Computed values

r²SCAN+rVV10 run on Nb₅S₈ [C2/m] finished: bulk modulus = 62 GPa